Calculated properties

## Au3Ga2 [P-3m1]
r2SCAN-L results
volume of the conventional unit cell: 96.72 Å³
number of formula units Z: 1

## MgCd4S3Se2 [R3m]
r2SCAN+D3(BJ) results
unit-cell volume (hexagonal axes): 772.9 Å³
number of formula units Z: 3

## AgAuBe68 [P3]
r²SCAN results
unit cell volume (70 atoms): 578.9 Å³

## HfSTe [P-6m2]
rVV10 results
unit cell volume (Z = 2): 158.3 Å³

## RuSb32O47 [P1]
r2SCANh results
cell volume V: 1374 Å³
number of formula units Z: 1

## KYCd2Te4 [C2/m]
HSEsol results
conventional cell volume (Z = 2): 564.8 Å³
volume per atom: 35.30 Å³

## PbCaZrTiO6 [I-4]
AM05 results
volume of the unit cell: 250.7 Å³
number of atoms in the cell: 20

## RbSc4Se5 [R3m]
r2SCAN+rVV10 results
conventional cell volume (hexagonal axes): 684.3 Å³
number of atoms in the cell: 30

## Cu5Al7 [Amm2]
GGA-PBEsol results
cell volume: 329.1 Å³
number of formula units Z: 2

## Ag3HfRh8 [P3m1]
BEEF-vdW results
volume of the unit cell (12 atoms): 195.9 Å³

## SrIr2As2 [I4/mmm]
r²SCAN results
cell volume V (10 atoms): 201.6 Å³
volume per atom: 20.16 Å³

## Sr7In3O2 [Cmmm]
GGA-PBEsol results
volume of the conventional unit cell (Z = 2): 662.9 Å³
volume per atom: 27.62 Å³

## TaCo4Be3 [P4/mmm]
r²SCAN results
unit cell volume (Z = 1): 80.00 Å³

## Mg2Hg2ZnSe5 [I-4m2]
PET-MAD-S 1.6 (machine-learned potential) results
volume of the unit cell: 537.9 Å³
number of formula units Z: 2

## MgCd3Te4 [I-42m]
LAK results
volume of the unit cell (16 atoms): 587.7 Å³
volume per atom: 36.73 Å³

## YMg4In [F-43m]
PET-OMat-S (machine-learned potential) results
volume of the unit cell (24 atoms): 602.5 Å³